Calculated properties

At the r²SCAN level, Fe2Co3PtNi2 [Cmmm] shows a cell volume V (16 atoms) of 186.7 Å³.
At the SevenNet-0 (machine-learned potential) level, Ta4Al [I4/m, #87] (remark: doubtful: it relaxed to a cell whose proportions differ from the given one's by over 8%) shows a cell volume V of 177.5 Å³, a number of formula units Z of 2 and a volume per atom of 17.75 Å³.
According to r²SCAN, Ti2Mn2Co2SnGe [P-4m2] has a cell volume V (8 atoms) of 102.7 Å³.
At the MACE-MPA-0 (machine-learned potential) level, BaFeCoP2 [I-4m2] shows a cell volume V of 180.7 Å³ and a number of atoms in the cell of 10.
At the r²SCAN level, Hf2NiRh [P2_1/m, #11] shows a cell volume V of 135.0 Å³ and a number of formula units Z of 2.
At the r²SCAN level, Sc3Mg2Tc [P-3m1] shows a cell volume V of 122.0 Å³ and a number of atoms in the cell of 6.
According to r²SCAN+rVV10, BaMgTe2 [Pnma] has a cell volume V (Z = 4) of 580.2 Å³ and a volume per atom of 36.26 Å³.
According to PET-MAD-S 1.6 (machine-learned potential), LiAlSe2 (lithium aluminum selenide) [Pmm2, #25] has a cell volume V of 91.75 Å³ and a number of formula units Z of 1.
At the PBE level, V6SnSi [Pm-3, #200] shows a cell volume V (8 atoms) of 113.1 Å³.
According to PBE, NiAs-type molybdenum mononitride has a cell volume V of 40.30 Å³ and a number of atoms in the cell of 4.
According to r²SCAN+rVV10, Mn2ZnAl6Sb6Te3 [P31m, #157] has a cell volume V (Z = 1) of 529.9 Å³.
At the r²SCAN level, B2 ScRu [Pm-3m, #221] shows a cell volume V of 32.58 Å³ and a number of formula units Z of 1.